r²SCAN, quasi-harmonic to first order, at constant pressure, with the electrons' part, if any predicts that Eu2MgSi2O7 in P-421m has a constant-pressure heat capacity C$_p$ at room temperature computed with the r2SCAN functional of 215 J/(mol K).